KNaBi2Ti2O8 (P21) was studied in r²SCAN+rVV10, where its magnetic moment per formula unit equals 0.00 μB.
TaPd4 (I4/m) was studied in PBEsol, where its magnetic moment per formula unit equals 0.00 μB.
Within r²SCAN+rVV10, Ce4OsGa (C2/c) (remark: the magnetic order is undecided) is found to have a magnetic moment per formula unit of 1.57 μB.
Within r²SCAN, ScBe2C2 (P-3m1) is found to have a magnetic moment per formula unit of 0.00 μB.
KCrSn2O6 (P63/mcm) was studied in r²SCAN, where its magnetic moment per formula unit equals 0.00 μB.
Within r²SCAN, NbCoAl (P-62m) is found to have a magnetic moment per formula unit of 1.0 μB.
Within r²SCAN, KSrCeBiO6 (F-43m) is found to have a magnetic moment per formula unit of 0.00 μB.
alabandite (MnS) was studied in r²SCAN+D4 (remark: in its own antiferromagnetic order), where its magnetic moment per formula unit equals 0.00 μB.
Within r²SCANh, Mg15ZnGe8Si8N32 (P1) is found to have a magnetic moment per formula unit of 0.00 μB.
CsHgCl2F (I4/mcm) was studied in r²SCAN+rVV10, where its magnetic moment per formula unit equals 0.00 μB.
CoCl2 (P42/nmc) was studied in r²SCAN, where its magnetic moment per formula unit equals 0.00 μB.
Mn2GaSi (I4mm) was studied in r²SCAN, where its magnetic moment per formula unit equals 0.5 μB.